Calculations on orthorhombic FeCo₁₀Ni in Pmm2, orthorhombic with EAM (force field) yield a volume of the conventional unit cell (Z = 1) of 133.6 Å³.

With DFT-HSE06, we obtain for rhombohedral Mo₇Co₆ in R3̄m, rhombohedral a volume of the conventional unit cell (hexagonal axes) of 494.8 Å³ and a number of atoms in the cell of 39.

With r2SCAN+rVV10, we obtain for monoclinic MoSbO₅ in P2₁/c, monoclinic a volume of the conventional unit cell (28 atoms) of 318.6 Å³.

With r2SCAN+rVV10, we obtain for NaCl-type SnSe a volume of the conventional unit cell of 214.2 Å³ and a number of formula units Z of 4.